First-principles data

Crystal  Space group  Method  Solar-weighted absorptance of an optically thick sample [%]  Visible light transmittance of a 10 nm film [%]  Spectral width of the hyperbolic regime [eV]  Average imaginary part of the interband relative permittivity (800–2500 nm)
C  P63/mmc  r2SCAN+rVV10  73  58  0.00  10